First-principles data

In3PBi2 in P4/mmm | DFT (r2SCAN) | unit cell volume (Z = 1) 157.2 Å³
neodymium ruthenium oxide NdRuO₃ in Pm3̄m, no. 221 | MACE-MPA-0 (machine-learned potential) | unit-cell volume 62.42 Å³ | number of formula units Z 1 | volume per atom 12.48 Å³
zirconium lead hydride ZrPbH₃ in Cmcm, no. 63 | PET-OMat-S (machine-learned potential) | unit-cell volume (20 atoms) 261.0 Å³
bismuth copper nickel oxide BiCu₃Ni₄O₁₂ in Im3̄, no. 204 | r2SCAN+rVV10 | volume of the conventional unit cell 370.0 Å³ | number of formula units Z 2